LaNi6Al6 in Immm was studied in r²SCAN, where its reflectance at 450 nm equals 48 %, its reflectance at 550 nm equals 51 %, its reflectance at 633 nm equals 57 % and its reflectance at 650 nm equals 58 %.